Simulation summary

formula & space group & theory & result \\
\hline
Ba$_5$Sb$_2$OS & P4/mmm & r²SCAN+rVV10 shifted to the HSE06 gap & computed onset above band gap 0.03 eV; onset of direct absorption at 10 per μm 1.98 eV; direct absorption at 589 nm 12 per μm; efficiency of an ideal solar cell 0.5 μm thick by direct absorption 30.8 % \\
Sr$_5$Sb$_3$F & I4/mcm & r²SCAN+rVV10 shifted to the HSE06 gap & computed onset above band gap 0.16 eV; onset of direct absorption at 10 per μm 1.91 eV; direct absorption at 589 nm 15 per μm; efficiency of an ideal solar cell 0.5 μm thick by direct absorption 28.7 % \\
SnTl$_4$S$_4$ & P2$_1$/c & r²SCAN+rVV10 shifted to the HSE06 gap & computed onset above band gap 0.17 eV; onset of direct absorption at 10 per μm 2.51 eV; direct absorption at 589 nm 0.00 per μm; efficiency of an ideal solar cell 0.5 μm thick by direct absorption 15.2 % \\
KPSe2S & Immm, orthorhombic & r²SCAN+rVV10 shifted to the HSE06 gap & computed onset above band gap 0.31 eV; onset of direct absorption at 10 per μm 2.98 eV; direct absorption at 589 nm 0.74 per μm; efficiency of an ideal solar cell 0.5 μm thick by direct absorption 18.9 % \\
Tl$_3$K$_5$O & Cmcm & r²SCAN shifted to the HSE06 gap & computed onset above band gap 0.40 eV; onset of direct absorption at 10 per μm 1.06 eV; direct absorption at 589 nm 66 per μm; efficiency of an ideal solar cell 0.5 μm thick by direct absorption 4.5 % \\
Li$_2$CeCmMo$_4$O$_{16}$ & P$\bar{4}$ & r²SCAN+U shifted to the HSE06 gap & computed onset above band gap 0.61 eV; onset of direct absorption at 10 per μm 5.16 eV; direct absorption at 589 nm 0.00 per μm; efficiency of an ideal solar cell 0.5 μm thick by direct absorption 5.3 % \\
TlGa2I3 & I4/mmm & r²SCAN+rVV10 shifted to the HSE06 gap & computed onset above band gap 0.09 eV; onset of direct absorption at 10 per μm 3.01 eV; direct absorption at 589 nm 0.00 per μm; efficiency of an ideal solar cell 0.5 μm thick by direct absorption 17.1 % \\
Cu$_2$Mg$_2$Ba$_3$P$_4$ & P$\bar{3}$m1 & r²SCAN shifted to the HSE06 gap & computed onset above band gap 0.92 eV; onset of direct absorption at 10 per μm 2.08 eV; direct absorption at 589 nm 11 per μm; efficiency of an ideal solar cell 0.5 μm thick by direct absorption 10.1 % \\
Pu$_4$SrO$_{12}$ & C2/m & r²SCAN shifted to the HSE06 gap & computed onset above band gap 0.03 eV; onset of direct absorption at 10 per μm 2.18 eV; efficiency of an ideal solar cell 0.5 μm thick by direct absorption 21.7 % \\
IrNiSrO$_6$ & P312 & r²SCAN+U shifted to the HSE06 gap & computed onset above band gap 0.06 eV; onset of direct absorption at 10 per μm 2.31 eV; direct absorption at 589 nm 8.6 per μm; efficiency of an ideal solar cell 0.5 μm thick by direct absorption 23.9 % \\
Rb2MnCl5 & I4mm & r²SCAN+U+rVV10 shifted to the HSE06 gap & computed onset above band gap 0.33 eV; onset of direct absorption at 10 per μm 2.25 eV; direct absorption at 589 nm 0.00 per μm; efficiency of an ideal solar cell 0.5 μm thick by direct absorption 14.8 % \\
TiVO4 & Pmn21 & r²SCAN+U shifted to the HSE06 gap & computed onset above band gap 0.33 eV; onset of direct absorption at 10 per μm 2.85 eV; direct absorption at 589 nm 0.00 per μm; efficiency of an ideal solar cell 0.5 μm thick by direct absorption 5.9 % \\